Simulation summary

formula & space group & case & experimental value & theory & remark & result \\
\hline
Ba$_2$Pd$_2$Zn intermetallic & Immm & - & - & r2SCAN meta-GGA & - & bulk elastic modulus 39 GPa \\
ordered Hg$_{0.25}$Cd$_{0.75}$Te & I$\bar{4}$2m & Cd vacancy (V$_{\mathrm{Cd}}$), Wyckoff position 2b at (0, 0, 0.5), most favourable chemical potential limit for the defect & - & r²SCAN+rVV10 with HSE06 band edges & further charges may be stable & formation energy (E$_F$ = E$_g$/2) 1.08 eV \\
calcium bismuth telluride Ca$_3$BiTe$_4$ & I4/mmm & - & - & r²SCAN+rVV10 & - & hyperbolic window width 1.63 eV; average interband ε₂ between 800 and 2500 nm 0.15 \\
C14H9ClN2O2 & P21 & - & - & r²SCAN+rVV10 & - & stiffness matrix element C$_{44}$ 15.1 GPa; stiffness matrix element C$_{55}$ 4.9 GPa; stiffness matrix element C$_{66}$ 4.9 GPa; stiffness matrix element C$_{15}$ 3.4 GPa; stiffness matrix element C$_{25}$ -3.0 GPa; stiffness matrix element C$_{35}$ -1.4 GPa \\
Ba$_3$ZnTiWO$_9$ & P6$_3$mc & - & - & r2SCAN meta-GGA & - & rms displacement of W along c at 298 K 0.061 Å; root mean square atomic displacement (W, ⊥ c, 298 K) 0.068 Å; rms displacement of O along c at 298 K 0.095 Å; root mean square atomic displacement (O, ⊥ c, 298 K) 0.094 Å \\
AgInGa4Te8 & C2 & at 600 K & - & r²SCAN+rVV10 & - & lattice thermal conductivity 1.2 W/m·K; isotopically pure lattice thermal conductivity 1.2 W/m·K; lattice contribution to the thermal conductivity with 100 nm grains 0.85 W/m·K; lattice thermal diffusivity α$_L$ 0.93 mm²/s; ρc_v 1.30 MJ/(m³ K); heat-capacity-weighted anharmonic linewidth-to-frequency ratio in percent 3.1 \\
Ni$_3$Au intermetallic & P6$_3$/mmc & at the lattice parameters of Ni$_3$In & unstrained Ni0.75Au0.25 (alloy, Fm-3m): saturation moment per atom = 0.32 μB (quenched solid solution, from saturation magnetisation extrapolated to 0 K) & HSEsol & - & net spin moment 0.6 μB per atom \\
yttrium rhodium iridium germanide Y$_2$RhIrGe$_2$ & Pmc2$_1$ & - & - & r2SCAN meta-GGA & - & nearest-neighbour bond length d(Rh–Ge) 2.52 Å; nearest-neighbour bond length d(Ir–Ge) 2.54 Å; nearest-neighbour bond length d(Y–Ge) 2.98 Å \\
Ti5NiPd4 & P4/mmm & - & - & r2SCAN meta-GGA & - & wavelength of the reflectance dip 430 nm; reflectance at the dip 45 % \\
V5Ru6Ir & Immm & - & - & r2SCAN meta-GGA & - & net spin moment 0.0 μB per atom \\
indium gallium selenide InGa$_2$Se$_4$ & P$\bar{4}$2m & (100) biaxial strain, ε$_∥$ = +2.4%, ε$_⊥$ = 0 & - & r2SCAN meta-GGA & - & mean density of states in a window of roughly ±0.2 eV centred on E$_F$ 0.328 states/eV per atom \\
C$_{19}$H$_{15}$BINO$_2$ & P$\bar{1}$ & - & - & r²SCAN+rVV10 & - & unsigned quadrupole coupling constant (QCC) of N 3.55 MHz; frequency of the uppermost N NQR line 2.70 MHz; EFG tensor eigenvalue V$_{zz}$ for I 105 ×10²¹ V/m²; asymmetry parameter η of the I EFG tensor 0.06; unsigned quadrupole coupling constant (QCC) of I 1751 MHz; frequency of the uppermost I NQR line 525 MHz \\
ordered Rb$_{0.25}$K$_{0.75}$Br & Cmmm & - & - & r²SCAN+rVV10 & - & m$_e$* (DOS) 0.38 m_0; effective density of states in the conduction band at 300 K 5.9e+18 per cm³; energy separation between the two lowest conduction bands 1.10 eV; effective mass (holes) 3.0 m_0; hole DOS mass m$_{dh}$ 5.4 m_0; N$_v$ at 300 K 3.2e+20 per cm³ \\
barium indium phosphide Ba$_4$InP$_4$ & P4$_2$/nmc & (001) surface, terminated by a half layer of In over 2 Ba & - & r²SCAN+rVV10 & - & work function φ 3.5 eV \\
cubic gallium monophosphide & - & N–Si defect pair (N$_{\mathrm{P}}$–Si$_{\mathrm{Ga}}$) & - & r2SCAN meta-GGA & - & lowest energy found at a separation of 4.52 Å relative to the nearest-neighbor pair (charge state +1) -0.11 eV \\
cesium potassium neptunium oxide Cs$_3$K$_2$NpO$_6$ & C2/m & - & - & r2SCAN meta-GGA & - & average partial charge on cesium by Bader partitioning 0.82 e; average partial charge on potassium by Bader partitioning 0.84 e; average partial charge on neptunium by Bader partitioning 2.86 e; average partial charge on oxygen by Bader partitioning -1.17 e \\